Calculated properties

Q: What does r²SCAN+U give for RbSrUCl6 (space group P-31c)?
A: The magnetic moment per formula unit is 3.00 μB.

Q: What does HSE06 hybrid DFT give for Li₂SrGeO₄ (space group I4̄2m)?
A: The net magnetic moment is 0.00 μB/formula unit.